DFT results

Formula; Space group; Functional; Real dielectric function ε_1(633 nm); Imaginary permittivity ε″ at 633 nm
CaRuGa2; Pnma; DFT (r2SCAN); 4.9; 15
LaYCuSi3; Fmmm; DFT (r2SCAN); 4.1; 20
Ca2Pd4AgSn3; P-4m2; DFT (r2SCAN); -10; 9.0
Rh5CuAl6; Immm; DFT (r2SCAN); -5.1; 12